DFT results

[PBE] Ba3SrNb2O9 (P-3m1): conventional cell volume (15 atoms) = 242.3 Å³
[rev-vdW-DF2] Al2TeSe2 (Cc): cell volume V = 540.6 Å³, number of atoms in the cell = 20